Computed values

Compound & Symmetry & System & Method & Remark & Result \\
\hline
La4PdPt3 & Pmm2, No. 25 & - & DFT-r2SCAN & - & intraband plasma frequency 4.78 eV; Fermi velocity vF (rms) 5.55 ×10⁵ m/s; ρ0λ product 12.5 ×10⁻¹⁶ Ω m²; ωp,min 3.84 eV; maximum plasma frequency 5.56 eV; resistivity–mean free path product along the best axis 9.28 ×10⁻¹⁶ Ω m² \\
K2NiRh2O6 & C2/m, No. 12 & - & r2SCAN+U & - & Curie–Weiss temperature 9.5 K \\
Tl2U2TiS6 & C2/m, No. 12 & - & DFT-HSE06 & - & theoretical lowest direct bandgap 0.83 eV \\
Nb4Ir5Sb5 & I-4 & - & DFT-r2SCAN & - & average Bader charge of Nb 1.44 e; average Bader charge of Ir -1.40 e; average Bader charge of Sb 0.25 e \\
FeB-type YPt & - & - & DFT-r2SCAN & - & √⟨u²⟩ per Cartesian component for Y at 298 K 0.084 Å; √⟨u²⟩ per Cartesian component for Pt at 298 K 0.089 Å \\
barium triselenide (001) with a niobium arsenide (001) overlayer & - & - & r2SCAN+rVV10 with HSE06 band edges & this method failed a lab check: a barrier's change between two metals on one substrate & Schottky barrier Φn 0.33 eV; Schottky barrier Φp 1.53 eV \\
CuGa15S16 & P3m1 & - & HSE06+D3 & - & mean atomic volume 20.8 Å³ per atom \\
Ba2LaNbO6 & R-3, No. 148 & - & DFT-r2SCAN & - & crystal density 6.18 g/cm3 \\
ZnSnAsP & I2_12_12_1, No. 24 & antisite P on the As sublattice, in the growth regime where the defect forms most readily & r2SCAN with HSE06 band edges & - & energy of formation for net charge 0 with the electron chemical potential at the VBM -0.04 eV \\
Ba2N & R-3m, No. 166 & - & isotropic Eliashberg theory in r2SCAN & - & superconducting Tc within the isotropic approximation to Eliashberg theory 0.2 K \\
CoIr3Sb4Se4 & R3 & on the lattice of CoIr3Sb4Te4 & DFT-HSE06 & - & wavenumber of the lowest-lying optical phonon at the Brillouin zone centre (negative if imaginary) 93.40 cm-1 \\
SbF5 & C2/c, No. 15 & - & r2SCAN+rVV10 & - & minimum Sb–F interatomic distance 1.85 Å \\
Mg3AuZn2 & Cmmm, No. 65 & - & DFT-r2SCAN & - & G-modulus 25.9 GPa; Young modulus 68.8 GPa; ν 0.33; crystal density 6.38 g/cm3; bulk modulus (K) 67.2 GPa; universal anisotropy factor AU 8.1 \\
zircon-type LuVO4 & I41/amd & Ru substituting for V, 1 in 6 & DFT-r2SCAN & - & lattice parameter a 7.026 Å; cell length c 6.259 Å; average distance from the dopant site to its 4 nearest neighbors 1.808 Å; volume change per atom 0.985 % \\
Ca2PdCu4Ge3 & P-4m2, No. 115 & - & DFT-r2SCAN & - & PDOS(EF) of calcium 3d orbitals per eV per atom of Ca 0.29; PDOS(EF) of palladium 4d orbitals per eV per atom of Pd 0.29; PDOS(EF) of copper 3d orbitals per eV per atom of Cu 0.14; PDOS(EF) of germanium 4s orbitals per eV per atom of Ge 0.034; PDOS(EF) of germanium 4p orbitals per eV per atom of Ge 0.60 \\
Tl3CuNb2Se12 & P2_1/c, No. 14 & - & vdW-DF3-opt2 & - & ΔHf -0.45 eV atom⁻¹ \\
Zr2Ru3Bi2 & R3m, No. 160 & - & DFT-r2SCAN & - & ΔE_hull 31 meV/atom; cohesive energy 5.36 eV atom⁻¹; crystal density 11.1 g/cm3; formation energy with SOC -0.329 eV atom⁻¹ \\
amorphous Tm0.7Si0.3O1.65 on GaN & - & - & dielectric-dependent PBE0 & a learned potential made the glass; 4f levels left out & theoretical Eg,ins 6.50 eV \\
Au6ZnGa & Fmmm, No. 69 & - & DFT-PBEsol & - & mean atomic volume 16.4 Å³ per atom \\
Ba2BN2Cl & I4_132, No. 214 & - & DFT-r2SCAN & - & B0 50 GPa \\
V5CrRu4 & P4/mmm, No. 123 & - & MACE-MPA-0 (machine-learned potential) & - & shear modulus (VRH average) 81.51 GPa; Hill-averaged Young's modulus 219.4 GPa; elastic stiffness coefficient c11 346.0 GPa; elastic stiffness coefficient c12 169.4 GPa; elastic stiffness coefficient c13 203.5 GPa; elastic stiffness coefficient c33 290.4 GPa \\
BaBeNpS4 & P2_1/m, No. 11 & - & DFT-r2SCAN & - & centroid of the occupied S 3p PDOS (E_VBM = 0) -2.46 eV \\
xenon difluoride (101)/zinc gallium selenide (001) & - & - & r2SCAN+rVV10 & - & minimum distance across the interface d_min 1.77 Å \\
BaMg2Se3 & Immm, No. 71 & (0 0 1) slab, Mg-terminated, with Se beneath, from the bulk band edges & r2SCAN+rVV10 & - & conduction band minimum below the vacuum level 3.11 eV \\